DFT results

Crystal & Space group & Functional & Result \\
\hline
AlZn$_{2}$Zr & Amm2, no. 38 & r2SCAN meta-GGA & unit cell volume (8 atoms) 135.0 Å³ \\
AlO$_{6}$SbSi & P312, no. 149 & r2SCAN meta-GGA & unit cell volume 81.81 Å³; number of formula units Z 1; volume per atom 9.090 Å³ \\
N$_{2}$ScY & R$\bar{3}$m, no. 166 & PET-MAD-S 1.6 (machine-learned potential) & conventional cell volume (hexagonal axes, 12 atoms) 155.9 Å³ \\
In$_{3}$La & Pm$\bar{3}$m, no. 221 & DFT (PBE) & cell volume 110.3 Å³; number of atoms in the cell 4; volume per atom 27.57 Å³ \\